Simulation summary

Compound  Space group  Theory  Remark  Result
B19 TiPt  Pmma  vdW-DF3-opt2  -  unit cell volume 61.40 Å³; number of atoms in the cell 4; volume per atom 15.35 Å³
Nb3Pd7Te2  Immm  DFT (PBEsol)  -  volume of the unit cell 442.6 Å³; number of atoms in the cell 24
Al$_{5}$TaTi$_{2}$  No. 139  r2SCAN meta-GGA  -  unit cell volume (Z = 2) 252.9 Å³
MnBaKCl$_{5}$  No. 15  r2SCAN+U+rVV10  -  unit cell volume 1076 Å³; number of atoms in the cell 32
Nb$_{2}$HgTe$_{4}$  No. 156  r2SCAN+rVV10  -  cell volume V (Z = 1) 204.1 Å³
Al$_{4}$Fe$_{5}$Si  No. 123  HSE06 hybrid DFT  doubtful: the cell isn't fully relaxed  volume of the unit cell 126.0 Å³; number of formula units Z 1
Al$_{4}$Cu$_{2}$WNb  No. 5  BEEF-vdW  -  unit cell volume (48 atoms) 718.3 Å³; volume per atom 14.97 Å³
face-centered cubic gold  -  OFR2  -  unit-cell volume (4 atoms) 68.65 Å³